Calculated properties

formula & space group & method & remark & result \\
\hline
In₄Sc₅Ge & P4/mmm, no. 123 & PET-OMat-S (machine-learned potential) & - & unit cell volume (Z = 1) 218.8 Å³ \\
In₅Ir₂Ba & Immm, no. 71 & DFT (r2SCAN) & - & conventional cell volume 390.4 Å³; number of formula units Z 2 \\
Bi₂NdLi₃ & P3̄m1, no. 164 & DFT (r2SCAN) & - & volume of the conventional unit cell 142.4 Å³; number of atoms in the cell 6; volume per atom 23.73 Å³ \\
RuScP & P6̄2m, no. 189 & DFT-LDA & - & cell volume V 129.2 Å³; number of formula units Z 3 \\
MgHf & P4/nmm & DFT (r2SCAN) & - & volume of the unit cell (Z = 2) 89.88 Å³ \\
chalcopyrite SnCdAs₂ & I4̄2d, no. 122 & DFT (PBEsol) & - & volume of the conventional unit cell (Z = 4) 448.4 Å³ \\
Ni₂UP₂ & P4/nmm, no. 129 & hybrid DFT (HSE06) & doubtful & unit cell volume (10 atoms) 142.9 Å³; volume per atom 14.29 Å³ \\
Ti₂BiNaO₆ & P2₁, no. 4 & DFT (r2SCAN) & - & unit cell volume 236.4 Å³; number of formula units Z 2 \\
TiAlCsO₄ & Pna2₁, no. 33 & r2SCAN+rVV10 & - & unit cell volume 500.4 Å³; number of atoms in the cell 28; volume per atom 17.87 Å³ \\
SiBPF₁₀ & Cm, no. 8 & r2SCAN+rVV10 & - & unit cell volume 383.5 Å³; number of formula units Z 2 \\
Pb2GaF7 & I-42d & DFT (PBE) & - & unit cell volume 641.2 Å³; number of formula units Z 4 \\
SnZr₃O₈ & Immm, no. 71 & DFT (r2SCAN) & - & unit cell volume 305.5 Å³; number of atoms in the cell 24 \\
In₂PdRhBa & P4/nmm, no. 129 & DFT (r2SCAN) & - & unit cell volume 241.9 Å³; number of formula units Z 2 \\
Al₄RhNiY₂ & Amm2, no. 38 & DFT (r2SCAN) & - & cell volume V 293.0 Å³; number of formula units Z 2 \\
CsAsTe₂ & R3m, no. 160 & DFT-LDA & - & conventional cell volume (hexagonal axes, 12 atoms) 397.2 Å³; volume per atom 33.10 Å³ \\
MoZn₃O₄ & P4₂/mmc, no. 131 & r2SCAN+U & - & unit cell volume 199.2 Å³; number of atoms in the cell 16 \\